Computed values

revPBE+D3 predicts that a nanosheet of lead(II) iodide has a formation energy per atom of -0.89 eV atom⁻¹.

r²SCAN predicts that Zr4NiCu [I422] has a formation energy per atom of -0.20 eV atom⁻¹.